Computed values

Within PBEsol+SOC, the Ca-Sc-Ir-Pt compound CaScIrPt [Amm2] (on the lattice of CaLaIrPt) is found to have a density of states N(E) averaged over approximately E$_F$ ± 0.2 eV of 0.571 states/eV per atom.

TaPt [P4/nmm] was studied in HSE06 hybrid DFT, where its density of states N(E) averaged over approximately E$_F$ ± 0.2 eV equals 0.309 states/eV per atom and its average v$_F$ equals 7.790 10⁵ m/s.